DFT results

Q: What does r²SCAN+rVV10 and HSE06 give for orthorhombic Sr2MnAs2 (space group Cmc21)?
A: The high-frequency dielectric constant is 7.89, the ionic dielectric constant ε_ion is 5.99, the refractive index is 2.81, the double refraction is 0.097, the optical reflectivity at photon energies below E_g is 0.225 and the optical polarizability is 22.9 Å³ per formula unit.